Simulation summary

Compound	Symmetry	Functional	Result
Zr4TiAl3	Fmmm, No. 69	DFT-r2SCAN	unit cell volume (Z = 4) 628.9 Å³
Hf4ZnAl	C2/m, No. 12	DFT-r2SCAN	unit cell volume 238.4 Å³; number of formula units Z 2; volume per atom 19.87 Å³
CsPbBi	Pnma, No. 62	DFT-r2SCAN	unit cell volume 1166 Å³; number of atoms in the cell 24
BaPbF2Cl2	R-3m	SevenNet-0 (machine-learned potential)	unit cell volume (hexagonal axes) 480.0 Å³; number of atoms in the cell 18; volume per atom 26.67 Å³
V3SiC	Pnma, No. 62	DFT-r2SCAN	unit cell volume (20 atoms) 227.6 Å³
Sc3IrRuTl	I4/mmm, No. 139	r²SCAN+SOC	unit cell volume 444.8 Å³; number of formula units Z 4
EuPd3B	Pm-3m, No. 221	DFT-r2SCAN	unit cell volume 81.68 Å³; number of formula units Z 1; volume per atom 16.34 Å³
BaMg2Si2	I4/mmm, No. 139	DFT-r2SCAN	unit cell volume (10 atoms) 238.5 Å³